When tetragonal BiCu2AlS4 [I-42m] is calculated with r2SCAN, the stiffness coefficient c11 is 95.9 GPa, the stiffness coefficient c12 is 73.2 GPa, the stiffness coefficient c13 is 61.0 GPa, the stiffness coefficient c33 is 82.3 GPa, the stiffness coefficient c44 is 9.2 GPa and the stiffness coefficient c66 is 3.1 GPa.
When orthorhombic CsLiLa2O4 [Cmcm] is calculated with r2SCAN, the stiffness coefficient c44 is 29.0 GPa, the stiffness coefficient c55 is 47.6 GPa and the stiffness coefficient c66 is 22.4 GPa.
When LaB2O4Cl [P-1] is calculated with r2SCAN, the stiffness coefficient c11 is 235 GPa, the stiffness coefficient c12 is 62.6 GPa, the stiffness coefficient c13 is 25.8 GPa, the stiffness coefficient c22 is 186 GPa, the stiffness coefficient c23 is 31.2 GPa and the stiffness coefficient c33 is 104 GPa.
When triclinic Y2V2O7 [P-1] is calculated with r2SCAN+U, the stiffness coefficient c44 is 41.1 GPa, the stiffness coefficient c55 is 56.0 GPa, the stiffness coefficient c66 is 37.6 GPa, the stiffness coefficient c14 is 1.9 GPa, the stiffness coefficient c15 is 7.8 GPa and the stiffness coefficient c16 is -24.2 GPa.